## orthorhombic Rb3EuB2O6 in Pnnm, No. 58
DFT (r2SCAN) results
magnetic moment on the europium atom: 6.01 μB

## Cs2KAmBr6 in Fm-3m
r²SCAN+rVV10 results
magnetic moment on the americium atom: 5.82 μB

## monoclinic Eu2BaSi3O10 in P21/m, No. 11
DFT (r2SCAN) results
magnetic moment on the europium atom: 5.92 μB

## inverse Heusler RuFe2Ge
DFT (r2SCAN) results
magnetic moment on the ruthenium atom: 0.37 μB
magnetic moment on the germanium atom: -0.05 μB

## cubic GdTlCs2F6 in Fm-3m, No. 225
DFT (r2SCAN) results
magnetic moment on the gadolinium atom: 6.83 μB

## LaFe4B in P6/mmm
DFT (r2SCAN) results
magnetic moment on the boron atom: -0.22 μB

## orthorhombic In5ZrSc6 in Immm, No. 71
DFT (r2SCAN) results
magnetic moment on the zirconium atom: 0.54 μB

## tetragonal ZnNi9Sc2 in P4/mmm, No. 123
DFT (r2SCAN) results
magnetic moment on the scandium atom: -0.09 μB

## cubic Cs2GeVF6 in Fm-3m, No. 225
r²SCAN+U results
magnetic moment on the vanadium atom: 2.30 μB

## monoclinic TiK3Br6 in P21/c, No. 14
r²SCAN+U+rVV10 results
magnetic moment on the titanium atom: 0.89 μB

## Ti2CrRh in P4/mmm
DFT (r2SCAN) results
magnetic moment on the titanium atom: -0.35 μB
magnetic moment on the chromium atom: 1.62 μB

## VAlB in Cmcm
DFT (r2SCAN) results
magnetic moment on the vanadium atom: 0.20 μB

## orthorhombic Eu2NaSe3 in Immm, No. 71
r²SCAN+rVV10 results
magnetic moment on the europium atom: 6.53 μB

## CsMnP2S7 in C2
r²SCAN+rVV10 results
magnetic moment on the manganese atom: 3.69 μB

## tetragonal Co2NbTi3 in P4/mmm, No. 123
DFT (r2SCAN) results
magnetic moment on the cobalt atom: 1.40 μB

## tetragonal PaFeCoO6 in P42nm, No. 102
r²SCAN+U results
magnetic moment on the cobalt atom: 1.35 μB
magnetic moment on the iron atom: 3.94 μB